DFT (r2SCAN) gives Na₃ScP₂O₈ (space group C2/m, #12) a scandium 3d occupation number per atom of 1.1, a VBM-referenced center of mass of the occupied Sc 3d partial DOS of -3.57 eV, a phosphorus 3p occupation number per atom of 1.1, a VBM-referenced center of mass of the occupied P 3p partial DOS of -4.98 eV, an oxygen 2p occupation number per atom of 5.1 and a VBM-referenced center of mass of the occupied O 2p partial DOS of -2.67 eV.
r2SCAN+rVV10 gives C₂₄H₂₂CuN₄O₄ (space group P1̄, #2) an average volume of nitrogen atoms by Bader partitioning of 12.0 Å³, an average volume of hydrogen atoms by Bader partitioning of 6.5 Å³, an average volume of copper atoms by Bader partitioning of 11.3 Å³, an average volume of carbon atoms by Bader partitioning of 9.8 Å³ and an average volume of oxygen atoms by Bader partitioning of 14.6 Å³.
DFT (r2SCAN) gives Cr₂MnK₂S₆ (space group C2/m, #12) a net magnetic moment μ of 0.82 μB per atom.
r2SCAN+rVV10 gives SmNdCl₃ (space group C2/m, #12) an electron density-of-states effective mass of 4.0 m_0, an effective density of states for electrons at T = 300 K of 2e+20 cm⁻³, a CB1–CB2 separation of 0.11 eV, a hole effective mass of 2.6 m_0, a valence-band density-of-states effective mass of 4.0 m_0 and a valence-band effective DOS at 300 K of 2e+20 cm⁻³.